First-principles data

An isolated sheet of 3R-MoS2 (5 layers) was studied in HSE06 hybrid DFT (remark: doubtful), where its surface electron affinity equals 4.00 eV. When MoS2 (P63/mmc) is measured, the surface electron affinity is 4 eV.
Within r2SCAN meta-GGA, LaZn13 (Fm-3c) is found to have a theoretical band gap of 0.00 eV.
Cu2GeSe3 (I-4m2) was studied in r2SCAN meta-GGA, where its total magnetic moment per atom equals 0.00 Bohr magnetons per atom.
Within HSE06 hybrid DFT, ScAsP4 (P2_1/m) is found to have a volume of 19.1 A^3/atom.